Formula & Symmetry & System & Theory & Remark & Result \\
\hline
delta-Ni$_3$Ta & - & (001) facet, spin-restricted & r²SCAN+rVV10 & - & surface energy 2.78 J/m2 \\
HgPb$_2$S$_5$Sn$_2$ & Cm, No. 8 & biaxial ε$_∥$ = +0.5%, (001) plane & HSE06 hybrid DFT & doubtful & hole mass (harmonic mean over directions) 0.366 m_e \\